DFT results

r2SCAN meta-GGA gives tetragonal Pd<sub>8</sub>Zn<sub>2</sub>P (No. 123) a cell volume of 161.3 Å³, a number of atoms in the cell of 11 and a volume per atom of 14.66 Å³.

DFT (PBEsol) gives post-perovskite CaRhO<sub>3</sub> a conventional cell volume of 219.0 Å³, a number of formula units Z of 4 and a volume per atom of 10.95 Å³.

r2SCAN meta-GGA predicts that In5N2PAs2 (R3m) has a volume of the unit cell (hexagonal axes) of 670.3 Å³, a number of formula units Z of 3 and a volume per atom of 22.34 Å³.

DFT (PBE) gives CuAu-ordered Ga2AsP (P-4m2) a cell volume V (4 atoms) of 88.92 Å³.